First-principles data

| Formula | Symmetry | Functional | Result | measured |
|---|---|---|---|---|
| YBrF2 | R-3m | r²SCAN+rVV10 shifted to the HSE06 gap | ordinary-ray index of refraction at a wavelength of 589 nm 1.84; c-axis refractive index at 589 nm 1.83 | - |
| CeSbBr6 | C2/m | r²SCAN+rVV10 shifted to the HSE06 gap | refractive index n$_b$ at 589 nm 1.99; 589 nm refractive index along an indicatrix axis inclined at 52° to a 2.07; refractive index (589 nm, 35° from c) 2.10 | - |
| SrMn3Br8 | R-3m | r²SCAN+U+rVV10 shifted to the HSE06 gap | ordinary-ray index of refraction at a wavelength of 589 nm 1.94; c-axis refractive index at 589 nm 1.90 | - |
| trigonal NaCaHoBr$_6$ | #163 | r²SCAN+rVV10 shifted to the HSE06 gap | ordinary-ray index of refraction at a wavelength of 589 nm 1.84; c-axis refractive index at 589 nm 1.82 | - |
| rhombohedral Na$_3$Np$_3$HfS$_8$ | #166 | r²SCAN shifted to the HSE06 gap | ordinary-ray index of refraction at a wavelength of 589 nm 3.43; c-axis refractive index at 589 nm 2.31 | - |
| monoclinic SrIn$_2$Cl$_4$ | #12 | r²SCAN+rVV10 shifted to the HSE06 gap | refractive index (589 nm, 11° from c) 1.97; refractive index n$_b$ at 589 nm 2.00; 589 nm refractive index along an indicatrix axis inclined at 16° to a 2.11 | - |
| monoclinic Ga$_2$SeS$_2$ | #9 | r²SCAN shifted to the HSE06 gap | 589 nm refractive index along an indicatrix axis inclined at 10° to a 2.51; refractive index n$_b$ at 589 nm 2.54; RI at 589 nm (close to the ab-plane normal) 2.56 | - |
| orthorhombic K$_5$MnCl$_8$ | #65 | r²SCAN+U+rVV10 shifted to the HSE06 gap | refractive index n$_a$ at 589 nm 1.65; refractive index n$_b$ at 589 nm 1.54; c-axis refractive index at 589 nm 1.66 | - |
| Ba5Zr2N6 | C2/c | r²SCAN shifted to the HSE06 gap | refractive index (589 nm, 15° from c) 2.50; 589 nm refractive index along an indicatrix axis inclined at 21° to a 2.56; refractive index n$_b$ at 589 nm 2.59 | - |
| monoclinic Pb$_2$Pd(SeO$_3$)$_2$Cl$_2$ | #14 | r²SCAN shifted to the HSE06 gap | refractive index at 589 nm nearly normal to the bc plane 2.09; refractive index n$_b$ at 589 nm 2.14; refractive index (589 nm, 3° from c) 2.16 | - |
| orthorhombic RbKZnPb | #38 | r²SCAN shifted to the HSE06 gap | refractive index n$_a$ at 589 nm 4.59; refractive index n$_b$ at 589 nm 2.30; c-axis refractive index at 589 nm 4.77 | - |
| triclinic Cr(SO$_4$)F | #2 | r²SCAN+U shifted to the HSE06 gap | refractive index (589 nm, 41° from c) 1.72; principal refractive index at 589 nm (17° from b) 1.75; 589 nm refractive index along an indicatrix axis inclined at 36° to a 1.78 | - |
| trigonal CeMgTeO$_6$ | #163 | r²SCAN shifted to the HSE06 gap | ordinary-ray index of refraction at a wavelength of 589 nm 2.08; c-axis refractive index at 589 nm 2.11 | - |
| RbK2Sn2Br7 | Imm2 | r²SCAN+rVV10 shifted to the HSE06 gap | refractive index n$_a$ at 589 nm 2.67; refractive index n$_b$ at 589 nm 2.16; c-axis refractive index at 589 nm 2.02 | - |
| α-PdCl2 | Pnnm | r²SCAN+rVV10 shifted to the HSE06 gap | refractive index n$_a$ at 589 nm 1.97; refractive index n$_b$ at 589 nm 2.44; c-axis refractive index at 589 nm 2.58 | refractive index 2.17 (PdCl2 type, at 589 nm, middle principal value) |
| triclinic YAsSe$_4$ | #2 | r²SCAN+rVV10 shifted to the HSE06 gap | refractive index (589 nm, 29° from c) 2.91; principal refractive index at 589 nm (34° from b) 3.27; 589 nm refractive index along an indicatrix axis inclined at 22° to a 3.32 | - |
| monoclinic C$_{10}$H$_{14}$N$_8$NiO$_2$ | #12 | r²SCAN+rVV10 shifted to the HSE06 gap | 589 nm refractive index along an indicatrix axis inclined at 11° to a 1.56; refractive index (589 nm, 33° from c) 1.61; refractive index n$_b$ at 589 nm 1.79 | - |
| monoclinic Li$_3$Ce$_2$AgSe$_6$ | #12 | r²SCAN shifted to the HSE06 gap | refractive index n$_a$ at 589 nm 2.17; refractive index n$_b$ at 589 nm 2.29; refractive index along c* at a wavelength of 589 nm 2.98 | - |
| Li2UF6 | P-31m | r²SCAN+U shifted to the HSE06 gap | ordinary-ray index of refraction at a wavelength of 589 nm 1.54; c-axis refractive index at 589 nm 1.55 | - |
| K2S2O8 | P-1 | r²SCAN shifted to the HSE06 gap | principal refractive index at 589 nm (32° from b) 1.51; 589 nm refractive index along an indicatrix axis inclined at 46° to a 1.52; refractive index (589 nm, 30° from c) 1.62 | - |
| C5H4BrClCuN | P21/c | r²SCAN+rVV10 shifted to the HSE06 gap | refractive index n$_b$ at 589 nm 1.78; 589 nm refractive index along an indicatrix axis inclined at 39° to a 2.01; refractive index (589 nm, 27° from c) 2.08 | - |
| orthorhombic BaLa$_2$Se$_4$ | #63 | r²SCAN+rVV10 shifted to the HSE06 gap | refractive index n$_a$ at 589 nm 2.67; refractive index n$_b$ at 589 nm 2.65; c-axis refractive index at 589 nm 2.61 | - |
| triclinic Ni$_2$Mn$_3$Cr(PO$_4$)$_6$ | #1 | r²SCAN+U shifted to the HSE06 gap | 589 nm refractive index along an indicatrix axis inclined at 48° to a 2.05; principal refractive index at 589 nm (56° from b) 2.25; refractive index (589 nm, 7° from c) 2.26 | - |
| Cs4InAsCl12 | P4/mmm | r²SCAN+rVV10 shifted to the HSE06 gap | ordinary-ray index of refraction at a wavelength of 589 nm 1.88; c-axis refractive index at 589 nm 2.23 | - |